compound; symmetry; theory; E_inv (G0W0, negative for inverted bands) [eV]; G0W0 class margin [eV]
Lu₂CI₂; R3̄m, rhombohedral; G0W0 from HSE06 with spin-orbit coupling; 2.01; 2.01